Simulation summary

[PBEsol+DMFT] HfZrMoIr (space group F-43m): electronic specific heat coefficient = 12.260 mJ/(mol K²)
[PBEsol+DMFT] hcp Co (space group P63/mmc), (0001) surface, 13.9 Å film: electronic specific heat coefficient = 15.82 mJ/(mol K²)